[r²SCAN] BaMgNi5P2 (P4/mmm): conventional cell volume = 139.3 Å³, number of atoms in the cell = 9